## Ba3GeO in Pbcm, No. 57
r²SCAN+rVV10 results
enthalpy of formation: -1.6 eV/atom

## CdS in P3m1, No. 156
r2SCAN meta-GGA results
enthalpy of formation: -0.8 eV/atom
measured: CdS (hexagonal, P63mc): formation enthalpy -149.4 kJ/mol (298 K)

## Bi2Ga2Te3S3 in Pm
r²SCAN+D3(BJ) results
enthalpy of formation: -0.3 eV/atom

## SrAuF6 in C2/m, No. 12
r2SCAN meta-GGA results
enthalpy of formation: -2.3 eV/atom

## Ca2Ru2O7 in Fd-3m
HSE06 hybrid DFT results
enthalpy of formation: -1.8 eV/atom

## Nb14RhSn in Cmmm, No. 65
r2SCAN meta-GGA results
enthalpy of formation: -0.1 eV/atom

## EuYbCd2Sn2 in P3m1, No. 156
r2SCAN meta-GGA results
enthalpy of formation: -0.6 eV/atom

## Mg4SSeTe2 in Amm2
DFT-LDA results
enthalpy of formation: -1.1 eV/atom

## Sr3PdAl3Si2 in P-62m, No. 189
r2SCAN meta-GGA results
enthalpy of formation: -0.5 eV/atom

## BaSrZn6In in P-3m1, No. 164, P-3m1 ordering, 0% unlike pairs
HSE06 hybrid DFT results
remark: doubtful: it includes the strain energy of another functional's geometry
enthalpy of formation: -0.2 eV/atom

## Hf5Sb3 in I4/mcm, No. 140
r2SCAN meta-GGA results
enthalpy of formation: -0.6 eV/atom

## MgHg2S3 in P3m1
r2SCAN meta-GGA results
enthalpy of formation: -0.7 eV/atom